MACE-MPA-0 (machine-learned potential) run on CsK4LiBi2 (No. 156) finished: cell volume V = 356.5 Å³, number of formula units Z = 1